Calculated properties

According to r2SCAN, PuNa2CsF6 in No. 146 has a total magnetic moment of 5.0 μB per formula unit. At the r2SCAN level, Ti6C2N in No. 12 shows a total magnetic moment of 0.5 μB per formula unit. At the PBE level, ZnBeNb in No. 74 shows a total magnetic moment of 0.00 μB per formula unit. At the HSE06 level, CdSiN2 in Pmc21 shows a total magnetic moment of 0.00 μB per formula unit.